Simulation summary

| crystal | space group | case | method | remark | result | experiment |
|---|---|---|---|---|---|---|
| LiTaO₃ | No. 127 | - | HSE06 | - | calculated minimum direct energy gap 4.25 eV; calculated electronic band gap Eg with SOC included 3.75 eV; calculated SOC-corrected minimum direct gap 4.06 eV | LiTaO3 (R3c): smallest direct gap 4.9 eV (298 K), band gap 4.7 eV |
| C₅H₉N₂O₈Sm | No. 20 | - | HSE06 | 4f levels left out | calculated minimum direct energy gap 6.44 eV | - |
| thortveitite-type Sc₂Ge₂O₇ | No. 12 | Ge-site Sb | r²SCAN with HSE06 band edges | The perfect crystal gains by a distortion that a defect or a carrier set off in another calculation, so it is probably unstable at 0 K, and these numbers are for the undistorted form | trap level Et − Ev (+1/-1) 3.68 eV; trap depth Ec − Et (+1/-1) 2.65 eV | - |
| amorphous GeSbTeSe (atomic ratio Ge:Sb:Te:Se = 20:24:26:30) | - | - | r²SCAN+rVV10 | a learned potential made the glass | density 5.296 g/cc; Young's modulus (Y) 21.972 GPa; average CN 2.717; average bond distance 2.662 angstrom; formation energy per atom -0.070 eV per atom | - |
| CrSb₂Se₄ | No. 12 | - | r²SCAN+rVV10 | - | ΔHf -0.4 eV per atom | - |
| Fr2KCrF6 | Fm-3m | - | r²SCAN+U | - | E_above_hull 0.0 meV/atom; density 5.74 g/cc; spin-orbit-corrected formation energy per atom -3.116 eV per atom | - |
| Ca₅CuAg₄ | No. 123 | - | r2SCAN | - | real part of the dielectric function at 633 nm -9.9; imaginary dielectric function ε2(633 nm) 9.2 | - |
| Ta₃NbS₆ | No. 182 | - | r2SCAN | - | ΔHf -1.3 eV per atom | - |
| Ta₂VSi₂Ge | No. 65 | - | LDA | - | average DOS within approximately ±0.2 eV of the Fermi level 0.555 states/eV per atom | - |
| Mg2B2O5 | P-1 | - | HSE06 | - | calculated minimum direct energy gap 7.27 eV; calculated electronic band gap Eg with SOC included 7.17 eV | - |
| Sr₂MnZnO₂SeS | No. 156 | (1,1) superlattice | N12-SX | - | net spin moment 0.6 Bohr magnetons per atom | - |
| Fd-3m Si(110) on F-43m InSb(110) | - | - | r²SCAN+rVV10 with HSE06 band edges | - | valence-band offset (film minus the substrate) 0.01 eV; conduction-band offset (film minus the substrate) 1.03 eV | the interface of Si with InSb: valence band offset 0 eV (in size, (110) face, amorphous Si on InSb(110), photoemission), conduction band offset 0.94 eV (Si's edge is the higher, (110) face, amorphous Si on InSb(110), photoemission) |